First-principles data

Ba₃MgPu₂O₉ (space group No. 164) / r2SCAN / distance to the next valence band of its spin: 0.01 eV
Ca₂LaMoO₆ (space group No. 2) / r2SCAN+U / distance to the next valence band of its spin: 1.56 eV